First-principles data

Crystal; Symmetry; System; Method; Remark; Result
ZnInAlSeTe3; No. 1; -; GGA-PBEsol; -; softest optical mode frequency at q = 0 (negative if unstable) 56.63 1/cm
Na2CoFeF8; Cmmm; -; r2SCAN+U; -; "VB effective density of states at 300 K 4.3e+20 per cm³; splitting between the top valence band and the next same-spin band 0.81 eV; ΔE to VB top of opposite spin 0.56 eV"
Cs4CaMg3F12; No. 166; mobile electrons; r2SCAN+SOC; -; "Seebeck coefficient (1e+18 cm⁻³ doping, 900 K) -536 μV K⁻¹; Seebeck coefficient (1e+19 cm⁻³ doping, 900 K) -340 μV K⁻¹; Seebeck coefficient (1e+20 cm⁻³ doping, 900 K) -157 μV K⁻¹"
HfGe2O6; C2/c; Mn on Hf's site; r2SCAN with HSE06 band edges; further charges may be stable; "(0/-) defect level above the top of the valence band 2.99 eV; (0/-) defect level below the bottom of the conduction band 2.97 eV; (-/2-) defect level above the top of the valence band 4.33 eV; (-/2-) defect level below the bottom of the conduction band 1.64 eV"
wurtzite AlN; No. 186; boron–calcium complex (B_Al–Ca_Al); HSE; -; "pair binding energy for (B_Al-Ca_Al)• formed from B_Al• + Ca_Al× (isolated defects minus complex) 0.85 eV; pair binding energy for (B_Al-Ca_Al)× formed from B_Al× + Ca_Al× (isolated defects minus complex) 0.90 eV; pair binding energy for (B_Al-Ca_Al)′ formed from B_Al× + Ca_Al′ (isolated defects minus complex) 0.37 eV"
Rh2Pd4Pt5; No. 12; -; r²SCAN; -; "Rh–Rh nearest-neighbor distance 2.71 Å; Pt–Pt nearest-neighbor distance 2.73 Å; Pd–Pd nearest-neighbor distance 2.74 Å"
SrMg2PtIn; No. 107; -; r²SCAN; -; "NN Mg–Pt separation 2.70 Å; NN Pt–In separation 2.71 Å; NN Sr–Pt separation 3.39 Å"
BaSrCa2Pt; No. 123; -; r²SCAN; -; "magnitude of the spin contribution to the barium magnetic moment in the presence of SOC 0.23 Bohr magnetons; total spin mag. moment incl. SO coupling 0.88 μB per formula unit"
GaB3Sb3As; Pmm2; -; HSE; -; average electron effective mass 0.26 m_0
rocksalt SnSe; No. 225; +1.2% strain applied along the [110] axis; PET-OMAD-S (machine-learned potential); -; "energy difference ΔE with respect to the unstrained lattice 0.438 meV atom⁻¹; σ_uniaxial (tensile > 0) 0.439 GPa"
I-42d SiO2(100) on I-42d CdSnAs2(110); -; -; r2SCAN+rVV10; -; shortest distance across the interface 1.78 Å
CuAl5Te8; No. 111; -; r2SCAN+rVV10; -; "valence-band hole effective mass within the ab plane 0.60 m_0; c-axis hole mass mh,c 21 m_0"